First-principles data

Calculations on PbI2 (space group Pn-3m) with r2SCAN+rVV10 yield a unit-cell volume (Z = 2) of 347.2 Å³ and a volume per atom of 57.87 Å³. With DFT (r2SCAN), we obtain for orthorhombic yttrium germanide Y3Ge7 (space group Cmmm) a conventional cell volume (Z = 2) of 413.0 Å³. Calculations on B1 CrN with DFT (r2SCAN) yield a unit cell volume (Z = 4) of 71.04 Å³. With rev-vdW-DF2, we obtain for cubic CO2 (space group Fm-3m) a conventional cell volume (12 atoms) of 89.96 Å³. Calculations on beta-HgI2O6 with r2SCAN+rVV10 yield a unit-cell volume of 285.5 Å³ and a number of formula units Z of 2. With MS0, we obtain for TiNb3C3 (space group R3m) a cell volume V (hexagonal axes) of 256.2 Å³ and a number of atoms in the cell of 21. With DFT (r2SCAN), we obtain for tetragonal Os2GdPrP2O2 (space group P4mm) a volume of the unit cell of 132.8 Å³ and a number of atoms in the cell of 8. With DFT (r2SCAN), we obtain for tetragonal KH2N (space group P4_2/ncm) a cell volume (16 atoms) of 201.5 Å³. Calculations on hexagonal Sc3Ir2In3 intermetallic (space group P-62m) with DFT (r2SCAN) yield a cell volume (8 atoms) of 157.9 Å³ and a volume per atom of 19.74 Å³. Calculations on HfRuI2Br4 (space group C2/m) with vdW-DF yield a unit cell volume of 568.7 Å³, a number of formula units Z of 2 and a volume per atom of 35.54 Å³. With DFT (r2SCAN), we obtain for hexagonal MgHCl (space group P6_3/mmc) a volume of the unit cell (6 atoms) of 117.4 Å³. With HSEsol, we obtain for monoclinic barium cadmium arsenide Ba2Cd2As3 (space group C2/m) a unit cell volume of 785.4 Å³ and a number of atoms in the cell of 28.